Calculated properties

With DFT (r2SCAN), we obtain for PbIn$_2$AgBa [I4mm] an average Bader volume of Ba of 29.6 Å³, an average Bader volume of Ag of 26.0 Å³, an average Bader volume of In of 27.7 Å³ and an average Bader volume of Pb of 36.0 Å³. With TM, we obtain for CuAu$_2$Fe [P4/mmm] a net magnetic moment μ of 0.74 Bohr magnetons per atom. Calculations on P63/m Nb3Se4(10-10) on P-31m CaSb2O6(10-11) with r²SCAN+rVV10 (remark: this method failed a lab check: work of separation) yield a work of separation W$_{sep}$ of 1.66 J m⁻². Calculations on I on Se's site in GeAsSe [C2/m] with r²SCAN+rVV10 with HSE06 band edges (remark: further charges may be stable) yield a (0/+1) level relative to the valence band maximum of 0.68 eV and a (0/+1) level's depth below the conduction band minimum of 0.41 eV.